Simulation summary

CsGe₂SbCl₈ (space group #2) / r2SCAN+rVV10 / volume of the conventional unit cell: 371.4 Å³ / number of atoms in the cell: 12
Y3ZrN4 (space group Cmmm) / r2SCAN-L / volume of the conventional unit cell: 220.6 Å³ / number of formula units Z: 2 / volume per atom: 13.79 Å³
post-perovskite CaRhO₃ / DFT (r2SCAN) / volume of the conventional unit cell: 221.6 Å³ / number of formula units Z: 4
zinc nitride fluoride (Zn₂NF) (space group #26) / DFT (r2SCAN) / volume of the conventional unit cell (8 atoms): 109.0 Å³
Al₅N₃As₂ (space group #160) / DFT-PBEsol / volume of the conventional unit cell (hexagonal axes): 424.3 Å³ / number of formula units Z: 3
Ag₂HgSI₂ (space group #36) / rev-vdW-DF2 / volume of the conventional unit cell (24 atoms): 748.8 Å³ / volume per atom: 31.20 Å³
CaAs (space group #189) / DFT (LDA) / volume of the conventional unit cell: 296.8 Å³ / number of atoms in the cell: 12
Ag₂CuAsO₄ (space group #82) / DFT-PBEsol / volume of the conventional unit cell (Z = 2): 220.1 Å³
CaAlCrO4 (space group Pnma) / DFT (r2SCAN) / volume of the conventional unit cell: 274.7 Å³ / number of formula units Z: 4 / volume per atom: 9.810 Å³
K2Ba10Si4O19 (space group P4/m) / DFT (r2SCAN) / volume of the conventional unit cell: 600.6 Å³ / number of formula units Z: 1
LiZnBiF6 (space group P3) / optB88-vdW / volume of the conventional unit cell: 107.7 Å³ / number of atoms in the cell: 9
LiCuPb (space group P63/mmc) / DFT-PBE / volume of the conventional unit cell: 112.8 Å³ / number of atoms in the cell: 6
Ca₄BiS₂I (space group #139) / PET-OMat-S (machine-learned potential) / volume of the conventional unit cell: 467.8 Å³ / number of atoms in the cell: 16 / volume per atom: 29.24 Å³
Cu₈Zn₂Ga (space group #71) / DFT (r2SCAN) / volume of the conventional unit cell: 279.6 Å³ / number of formula units Z: 2 / volume per atom: 12.71 Å³
Na2YLiI5Br (space group P1) / hybrid DFT (HSE06) / volume of the conventional unit cell (10 atoms): 378.8 Å³
Hf₂ZrAl (space group #25) / DFT (LDA) / volume of the conventional unit cell (4 atoms): 78.82 Å³
BaSbF₅ (space group #129) / r2SCAN+rVV10 / volume of the conventional unit cell: 225.5 Å³ / number of atoms in the cell: 14
FeInS3 (space group Cmcm) / DFT (r2SCAN) / volume of the conventional unit cell: 408.8 Å³ / number of atoms in the cell: 20 / volume per atom: 20.44 Å³
CuSnO2 (space group P4mm) / r2SCAN+rVV10 / volume of the conventional unit cell (4 atoms): 63.48 Å³
CuMgNi₂O₄ (space group #12) / r2SCAN+U / volume of the conventional unit cell (16 atoms): 149.8 Å³ / volume per atom: 9.360 Å³
RuCuAl2 (space group Cmmm) / DFT (LDA) / volume of the conventional unit cell (Z = 4): 203.9 Å³
SrIr₄B₄ (space group #86) / DFT-PBE / volume of the conventional unit cell (Z = 2): 237.6 Å³ / volume per atom: 13.20 Å³
Ti2AgAl3 (space group P63/mmc) / PET-OMat-S (machine-learned potential) / volume of the conventional unit cell: 197.4 Å³ / number of formula units Z: 2
rutile-type silica / non-SCC DFTB (tight binding) / volume of the conventional unit cell (Z = 2): 44.88 Å³